Calculated properties

At the HSE06 + SOC level, holes in AgPSe (space group Pnma) shows a maximum power factor per unit relaxation time (PF/τ) at 300 K of 4.4 ×10¹⁰ W/(m K² s), a maximum power factor per unit relaxation time (PF/τ) at 600 K of 11 ×10¹⁰ W/(m K² s) and a maximum power factor per unit relaxation time (PF/τ) at 900 K of 18 ×10¹⁰ W/(m K² s).

According to HSE, MgZrAuZn (space group F-43m) has a DOS within ~0.2 eV of E_F of 0.354 states/eV per atom, a mean Fermi velocity ⟨v_F⟩ of 6.627 10⁵ m/s, an arithmetic mean of the Voigt and Reuss shear moduli of 45.07 GPa, a Hill-averaged Young's modulus of 118.4 GPa, an elastic modulus C11 of 139.7 GPa and an elastic modulus C12 of 88.82 GPa.

At the r2SCAN+rVV10 level, (C8H14N2)Br2 (space group P-1) shows an energy offset between the first and second valence bands of 0.00 eV.

At the r²SCAN level, Sc2ZrCo3 (space group P-3m1) shows a mean atoms-in-molecules (AIM) charge on Sc of 1.45 e, a mean atoms-in-molecules (AIM) charge on Zr of 1.32 e and a mean atoms-in-molecules (AIM) charge on Co of -1.41 e.